Calculated properties

formula; symmetry; case; theory; result
Ti2VAlC2; P6_3mc; -; PET-OMat-S (machine-learned potential); "C44 125.1 GPa; Hill-averaged Poisson ratio 0.201; polycrystalline P-wave velocity 8.496 km s⁻¹; speed of sound (shear waves, polycrystal) 5.199 km s⁻¹; Debye temperature from elastic wave velocities 743.3 K"
IrPb2; Fm-3m; -; BLYP; "C44 14.84 GPa; Hill-averaged Poisson ratio 0.362; polycrystalline P-wave velocity 2.733 km s⁻¹; speed of sound (shear waves, polycrystal) 1.269 km s⁻¹; Debye temperature from elastic wave velocities 141.6 K"
CrRu5; P-62m; -; PET-OMat-S (machine-learned potential); "C44 150.3 GPa; Hill-averaged Poisson ratio 0.261; polycrystalline P-wave velocity 6.472 km s⁻¹; speed of sound (shear waves, polycrystal) 3.682 km s⁻¹; Debye temperature from elastic wave velocities 512.2 K"
Nb2Mn3Mo; R-3m; -; SevenNet-0 (machine-learned potential); "C44 41.16 GPa; Hill-averaged Poisson ratio 0.403; polycrystalline P-wave velocity 5.413 km s⁻¹; speed of sound (shear waves, polycrystal) 2.184 km s⁻¹; Debye temperature from elastic wave velocities 302.3 K"
ZrIrPtZn; I-4m2; -; PET-OMat-S (machine-learned potential); "C44 83.01 GPa; Hill-averaged Poisson ratio 0.341; polycrystalline P-wave velocity 4.424 km s⁻¹; speed of sound (shear waves, polycrystal) 2.171 km s⁻¹; Debye temperature from elastic wave velocities 286.9 K"
LiAg3; Pm-3m; lattice parameters set to PtAg3 values; vdW-DF-cx; "C44 49.45 GPa; Hill-averaged Poisson ratio 0.339; polycrystalline P-wave velocity 3.792 km s⁻¹; speed of sound (shear waves, polycrystal) 1.871 km s⁻¹; Debye temperature from elastic wave velocities 245.9 K"
BaCd2Sb; P4mm; -; HISS; C44 10.13 GPa
AgAl2AsSe2; I-4m2; -; PET-OMat-S (machine-learned potential); "C44 27.95 GPa; Hill-averaged Poisson ratio 0.314; polycrystalline P-wave velocity 4.430 km s⁻¹; speed of sound (shear waves, polycrystal) 2.308 km s⁻¹; Debye temperature from elastic wave velocities 263.7 K"
WNi12Zn3; P4/mmm; -; PET-OMat-S (machine-learned potential); "C44 115.3 GPa; Hill-averaged Poisson ratio 0.312"
ordered IrGa0.2Al0.8; P4/mmm; -; PET-MAD-S 1.6 (machine-learned potential); "C44 123.5 GPa; Hill-averaged Poisson ratio 0.274; polycrystalline P-wave velocity 4.995 km s⁻¹; speed of sound (shear waves, polycrystal) 2.788 km s⁻¹; Debye temperature from elastic wave velocities 387.6 K"
RbAu3Se2; P-3m1; -; vdW-DF; "C44 11.46 GPa; Hill-averaged Poisson ratio 0.277; polycrystalline P-wave velocity 1.802 km s⁻¹; speed of sound (shear waves, polycrystal) 1.001 km s⁻¹; Debye temperature from elastic wave velocities 106.0 K"
ordered In0.4Ga0.2Al0.4P; I-4m2; -; GFN1-xTB (tight binding); "C44 39.00 GPa; Hill-averaged Poisson ratio 0.308; Vickers hardness (empirical model) 4.712 GPa; polycrystalline P-wave velocity 5.587 km s⁻¹; speed of sound (shear waves, polycrystal) 2.943 km s⁻¹; Debye temperature from elastic wave velocities 342.4 K"
Ga7P2Bi4Sb; R3m; -; MACE-MPA-0 (machine-learned potential); "C44 16.96 GPa; Hill-averaged Poisson ratio 0.336; polycrystalline P-wave velocity 3.421 km s⁻¹; speed of sound (shear waves, polycrystal) 1.701 km s⁻¹; Debye temperature from elastic wave velocities 185.5 K"
Ga3Al3As4Sb2; P3m1; -; PET-OMAD-S (machine-learned potential); "C44 30.15 GPa; Hill-averaged Poisson ratio 0.262; Vickers hardness (empirical model) 4.976 GPa; polycrystalline P-wave velocity 4.691 km s⁻¹; speed of sound (shear waves, polycrystal) 2.665 km s⁻¹; Debye temperature from elastic wave velocities 302.2 K"
MgSc2Au; Fm-3m; -; DFT (PBEsol); "C44 52.36 GPa; ħω_p (directional average) 3.717 eV; direction-averaged resistivity scaling figure of merit (ρ0λ) 12.78 10⁻¹⁶ Ω m²; Hill-averaged Poisson ratio 0.322; polycrystalline P-wave velocity 4.433 km s⁻¹; speed of sound (shear waves, polycrystal) 2.272 km s⁻¹"
Ag2CdGeTe4; I-4; -; PET-OMat-S (machine-learned potential); "C44 18.66 GPa; Hill-averaged Poisson ratio 0.342; polycrystalline P-wave velocity 3.120 km s⁻¹; speed of sound (shear waves, polycrystal) 1.528 km s⁻¹; Debye temperature from elastic wave velocities 158.9 K"